According to PBEsol, Ta4CoIr3Ge4 (space group Pm) has a cell volume (Z = 1) of 178.4 Å³. At the HSEsol level, alpha-ThSi2-type LaSi2 (space group No. 141) shows a cell volume (12 atoms) of 255.2 Å³ and a volume per atom of 21.27 Å³. At the GFN1-xTB (tight binding) level, BP (space group No. 194) shows a cell volume (Z = 2) of 62.98 Å³ and a volume per atom of 15.74 Å³. At the r2SCAN level, ThFeAl (space group I41md) shows a cell volume of 264.0 Å³ and a number of atoms in the cell of 12. At the EAM (force field) level, Cu4Ag5 (space group No. 139) shows a cell volume of 273.3 Å³ and a number of formula units Z of 2. At the PET-OMat-S (machine-learned potential) level, Be4Zn2Se5Te (space group No. 156) shows a cell volume of 244.1 Å³ and a number of formula units Z of 1. At the r2SCAN level, YFe4Cu2 (space group No. 136) shows a cell volume of 205.8 Å³, a number of atoms in the cell of 14 and a volume per atom of 14.70 Å³. According to PBEsol, LaBiV2O8 (space group No. 119) has a cell volume of 350.6 Å³, a number of atoms in the cell of 24 and a volume per atom of 14.61 Å³. At the r2SCAN level, SrI2-type CaCl2 shows a cell volume of 601.4 Å³ and a number of atoms in the cell of 24. According to r2SCAN, Cd4Zn2S3Se3 (space group No. 12) has a cell volume of 491.1 Å³ and a number of formula units Z of 2. At the r2SCAN+rVV10 level, NaSiO2(OH) (space group P21) shows a cell volume (12 atoms) of 136.9 Å³. At the r2SCAN level, Ag8Sn3 (space group No. 12) shows a cell volume of 421.0 Å³ and a number of atoms in the cell of 22. According to r2SCAN, LaCu9Al2 (space group No. 141) has a cell volume (48 atoms) of 677.8 Å³. At the LDA level, YGaAl3N5 (space group No. 44) shows a cell volume of 233.6 Å³, a number of formula units Z of 2 and a volume per atom of 11.68 Å³. At the r2SCAN level, Pt5ZnSe (space group No. 123) shows a cell volume (Z = 1) of 112.3 Å³ and a volume per atom of 16.04 Å³. According to r2SCAN+rVV10, InAlCl4 (space group No. 62) has a cell volume (24 atoms) of 676.3 Å³ and a volume per atom of 28.18 Å³. At the PBE level, EuCo5P3 (space group No. 63) shows a cell volume of 468.4 Å³, a number of atoms in the cell of 36 and a volume per atom of 13.01 Å³. At the r2SCAN level, NdTc4Si2 (space group No. 65) shows a cell volume (Z = 2) of 235.2 Å³. At the r2SCAN level, BeZn2O3 (space group No. 36) shows a cell volume (24 atoms) of 236.1 Å³. At the r2SCAN level, La4AuSn (space group P21/m) shows a cell volume (12 atoms) of 377.0 Å³. At the r2SCAN level, BaGaTeO6 (space group P-31c) shows a cell volume (Z = 2) of 270.5 Å³. At the PET-OMAD-S+D3(BJ) (machine-learned potential) level, I-Cu2WS4 shows a cell volume (14 atoms) of 269.6 Å³ and a volume per atom of 19.26 Å³. According to PBEsol, BiGaO3 (space group No. 8) has a cell volume (Z = 2) of 129.3 Å³ and a volume per atom of 12.93 Å³. At the r2SCAN level, LaCuAl (space group No. 44) shows a cell volume of 263.2 Å³ and a number of atoms in the cell of 12.